DFT results

PtRbCsH4 [I-4m2, No. 119] (+2% uniaxial strain parallel to [100]) was studied in PET-OMAD-S (machine-learned potential), where its cell volume per atom equals 21.8 Å^3/atom.
Within r2SCAN+U, MnFeO3 [P-1] is found to have a cell volume per atom of 10.2 Å^3/atom.
Within r2SCAN meta-GGA, Co9MnHf6Si2 [P-3m1, No. 164] is found to have a cell volume per atom of 13.6 Å^3/atom.
WScAcO6 [P-31c, No. 163] was studied in r2SCAN meta-GGA, where its cell volume per atom equals 14.5 Å^3/atom.